Simulation summary

[r2SCAN+rVV10 with HSE06 band edges] Im-3m Ta(110) on P3121 Te(10-10) (remark: this method failed a lab check: a barrier's change between two metals on one substrate): n-type barrier height = 0.423 eV, p-type barrier height = -0.0115 eV
[r2SCAN+rVV10 with HSE06 band edges] ZrO2(210) (polar orthorhombic hafnia type) with a W(110) overlayer: n-type barrier height = 1.75 eV
[r2SCAN+rVV10 with HSE06 band edges] hexagonal Ru(0001)/cubic KBr(100) Schottky contact (remark: this method failed a lab check: a barrier's change between two metals on one substrate): n-type barrier height = 1.81 eV, p-type barrier height = 3.71 eV
[r2SCAN+rVV10 with HSE06 band edges] CuPd(110) on ZnTiO3(0001) (ilmenite structure): n-type barrier height = 2.07 eV
[r2SCAN+rVV10 with HSE06 band edges] fluorite-type PbF2(111) with a CuPd(110) overlayer: n-type barrier height = 2.67 eV
[r2SCAN+rVV10 with HSE06 band edges] tetragonal Mo5Si3(110)/rhombohedral MgAl2Se4(0001) Schottky contact (remark: this method failed a lab check: a barrier's change between two metals on one substrate): n-type barrier height = 0.26 eV, p-type barrier height = 1.70 eV
[r2SCAN+rVV10 with HSE06 band edges] GeO2(100) (rutile type) with a Fe(110) overlayer: n-type barrier height = 0.438 eV
[r2SCAN+rVV10 with HSE06 band edges] monoclinic MoO2(10-1)/monoclinic Cu2SiS3(010) Schottky contact (remark: this method failed a lab check: a barrier's change between two metals on one substrate): n-type barrier height = 1.79 eV, p-type barrier height = 0.72 eV
[r2SCAN+rVV10 with HSE06 band edges] tetragonal FePt(001)/cubic ZnAl2O4(100) Schottky contact (remark: this method failed a lab check: a barrier's change between two metals on one substrate): n-type barrier height = 3.59 eV, p-type barrier height = 2.45 eV
[r2SCAN+rVV10 with HSE06 band edges] cubic ScAs(100)/trigonal Te(10-10) Schottky contact (remark: this method failed a lab check: a barrier's change between two metals on one substrate): n-type barrier height = 0.53 eV, p-type barrier height = -0.12 eV
[r2SCAN+rVV10 with HSE06 band edges] fcc Au(111)/cubic Cs2PtCl6(111) Schottky contact, coincidence cell 2 (remark: this method failed a lab check: a barrier's change between two metals on one substrate): n-type barrier height = 0.568 eV, p-type barrier height = 2.59 eV
[r2SCAN+rVV10 with HSE06 band edges] tetragonal Sn(110)/orthorhombic Ag2SiO3(011) Schottky contact (remark: this method failed a lab check: a barrier's change between two metals on one substrate): n-type barrier height = 0.33 eV, p-type barrier height = 1.69 eV